compound & symmetry & case & method & remark & result \\
\hline
Mn$_{5}$W$_{4}$ & P$\bar{3}$m1 & - & DFT (PBEsol) & - & magnetic moment 0.17 μB/atom \\
Sr$_{2}$Ni$_{3}$Ge$_{5}$ & Ibam & - & r2SCAN meta-GGA & - & CIE 1976 lightness 74; redness (a*) 3; CIELAB b* 7; C* (CIELAB color) 8 \\
NaHgSbTe$_{4}$ & I$\bar{4}$ & - & DFT-LDA & - & elastic tensor component C$_{11}$ 21.58 GPa; elastic tensor component C$_{12}$ 18.44 GPa; elastic tensor component C$_{13}$ 10.94 GPa; elastic tensor component C$_{33}$ 11.23 GPa; elastic tensor component C$_{44}$ 7.11 GPa \\
Cs2RbInP2 & Ibam & Mg on In's site, in the growth that favours it most & r2SCAN+rVV10 with HSE06 band edges & further charges may be stable & formation energy at the VBM for charge state +1 1.27 eV; formation energy at the VBM for charge state 0 1.00 eV; formation energy at the VBM for charge state -1 1.50 eV \\
a-Ti$_{3}$Si$_{2}$ & - & - & r2SCAN meta-GGA & a learned potential made the glass & harmonic vibrational heat capacity per unit mass at 500 K 0.593 J g⁻¹ K⁻¹; harmonic vibrational heat capacity per unit mass at 600 K 0.603 J g⁻¹ K⁻¹ \\
Nb5W5Mo2 & C2/m & - & r2SCAN meta-GGA & - & stiffness matrix element C$_{46}$ 1.0 GPa \\
BaMg$_{2}$P$_{2}$ & P$\bar{3}$m1 & neutral magnesium vacancy (V$_{Mg}$), Mg-rich & r2SCAN+rVV10 & - & unrelaxed E$_{form}$ 4.56 eV; change in total magnetic moment 1.9 μ_B \\
ScNi$_{2}$Ga & Fm$\bar{3}$m & - & r2SCAN meta-GGA & - & stiffness matrix element C$_{11}$ 195 GPa; stiffness matrix element C$_{12}$ 123 GPa; stiffness matrix element C$_{44}$ 76.5 GPa \\
ordered Ir$_{2}$PdIn$_{0.5}$Ga$_{2.5}$ & I4/mmm & - & DFT (PBEsol) & - & volume 14.5 A^3/atom \\
NiB$_{2}$SiO$_{6}$ & R$\bar{3}$ & - & r2SCAN meta-GGA & - & cell length a 4.481 Å; unit-cell parameter c 13.88 Å; density ρ 4.219 g/cm³; mean nearest-neighbor separation 1.490 Å \\
monoclinic rubidium tantalate & C2/m & - & r2SCAN meta-GGA & - & stiffness matrix element C$_{44}$ 18.8 GPa; stiffness matrix element C$_{55}$ 27.0 GPa; stiffness matrix element C$_{66}$ 33.6 GPa; stiffness matrix element C$_{15}$ 2.0 GPa; stiffness matrix element C$_{25}$ -1.3 GPa; stiffness matrix element C$_{35}$ -17.0 GPa \\
chromium sulfur bromide & Pmmn & at 600 K & r2SCAN+rVV10 & - & third-order force as a percentage of the second-order force for classical thermal displacements 22; 4ph percentage of the scattering rate of heat-carrying modes 18; tunnelling contribution as a percentage of thermal conductivity 2 \\